Task: estimate the r2SCAN result for Sc10RuRhPd6CuHg (P4/nmm, #129).
Answer: volume of the unit cell (Z = 2) 714.4 Å³ and volume per atom 17.86 Å³

Task: estimate the r2SCAN result for Co3Pd4 (C2/m, #12).
Answer: cell volume V (Z = 2) 189.3 Å³ and volume per atom 13.52 Å³

Q: What does HSE06 give for ZnCd4S4Se (P1, #1)?
A: The unit cell volume is 249.5 Å³ and the number of formula units Z is 1.

Q: What does LDA give for Pd2SnGe (Pmn21, #31)?
A: The volume of the unit cell is 136.0 Å³ and the number of formula units Z is 2.

Task: estimate the PBEsol result for Na2OsRuF12 (C2).
Answer: unit cell volume (32 atoms) 468.2 Å³ and volume per atom 14.63 Å³

Q: What does PBEsol give for Hf2Ru3Sn (P-3m1, #164)?
A: The unit cell volume is 97.85 Å³ and the number of atoms in the cell is 6.

Task: estimate the r2SCAN result for Ac2OsSiAs (P4/nmm, #129).
Answer: unit cell volume (Z = 2) 279.2 Å³

Q: What does PBEsol give for Mo2GaC MAX phase?
A: The unit cell volume is 104.1 Å³ and the number of formula units Z is 2.

Task: estimate the PBEsol result for Ba2CoCuN2 (Pmmm, #47).
Answer: cell volume V (6 atoms) 110.1 Å³ and volume per atom 18.36 Å³

Task: estimate the r2SCAN+SOC result for KNa2Au3P2 (R-3m, #166).
Answer: unit cell volume (hexagonal axes, 24 atoms) 554.1 Å³

Task: estimate the PBEsol result for AgNaO (P4/mmm, #123).
Answer: unit cell volume 46.41 Å³ and number of atoms in the cell 3

Q: What does r2SCAN+rVV10 give for Tl3OBr (Pm-3m, #221)?
A: The unit cell volume is 139.3 Å³, the number of formula units Z is 1 and the volume per atom is 27.86 Å³.

Q: What does HSE12s give for ScZrFeSi2 (C2/m)?
A: The volume of the unit cell is 315.9 Å³, the number of atoms in the cell is 20 and the volume per atom is 15.79 Å³.

Task: estimate the r2SCAN+rVV10 result for Th2HfTe3S3 (P-62m, #189).
Answer: unit cell volume (9 atoms) 220.5 Å³ and volume per atom 24.50 Å³

Q: What does PBEsol+SOC give for rock-salt CsCl (Fm-3m)?
A: The volume of the conventional unit cell is 326.5 Å³, the number of formula units Z is 4 and the volume per atom is 40.81 Å³.

Q: What does r2SCAN+D4 give for antifluorite Rb2O (Fm-3m)?
A: The volume of the unit cell (12 atoms) is 306.0 Å³.

Task: estimate the r2SCAN result for WMoF6 (Fm-3m, #225).
Answer: conventional cell volume 546.2 Å³ and number of atoms in the cell 32

Q: What does PBEsol give for HgSiN2 (P3m1, #156)?
A: The cell volume V is 49.17 Å³ and the number of atoms in the cell is 4.

Task: estimate the r2SCAN result for Cs2K2PdPt (P-6m2).
Answer: unit cell volume (6 atoms) 212.2 Å³

Q: What does r2SCAN give for Rh2In11 (Pm, #6)?
A: The unit cell volume is 333.7 Å³ and the number of atoms in the cell is 13.

Task: estimate the r2SCAN+rVV10 result for C10H10Cl6N2Os (Ibam, #72).
Answer: conventional cell volume (116 atoms) 1423 Å³

Task: estimate the PBE result for In2GaAlP4 (P-4m2).
Answer: conventional cell volume 187.9 Å³, number of formula units Z 1 and volume per atom 23.48 Å³

Q: What does PBEsol give for zinc blende vanadium nitride?
A: The cell volume is 84.22 Å³ and the number of formula units Z is 4.

Q: What does r2SCAN give for MnIrP (Pnma, #62)?
A: The unit cell volume is 164.9 Å³, the number of atoms in the cell is 12 and the volume per atom is 13.74 Å³.

Q: What does r2SCAN give for CmPt2 (Fd-3m, #227)?
A: The unit cell volume is 457.5 Å³ and the number of atoms in the cell is 24.

Task: estimate the r2SCAN+U result for BaLaFeMoO6 (P21/m).
Answer: cell volume V (Z = 2) 259.8 Å³

Q: What does PBE give for ZnS (P63/mmc)?
A: The volume of the unit cell is 67.30 Å³ and the number of atoms in the cell is 4.

Q: What does SevenNet-0 (machine-learned potential) give for HfGeO4 (hafnium germanate) (P4/nbm, #125)?
A: The unit cell volume (Z = 2) is 125.0 Å³.

Q: What does PET-OMat-S (machine-learned potential) give for LaPbGe (P-6m2, #187)?
A: The conventional cell volume (3 atoms) is 87.54 Å³.

Q: What does PET-MAD-S 1.6 (machine-learned potential) give for SrCaCu2As2 (P-3m1)?
A: The volume of the conventional unit cell (6 atoms) is 126.3 Å³ and the volume per atom is 21.05 Å³.

Q: What does optB88-vdW give for Ba2ZrSnN4 (I-4)?
A: The unit-cell volume (Z = 2) is 317.6 Å³.

Q: What does PET-OMat-S (machine-learned potential) give for Cu4Al (P213, #198)?
A: The unit-cell volume (Z = 4) is 250.5 Å³ and the volume per atom is 12.53 Å³.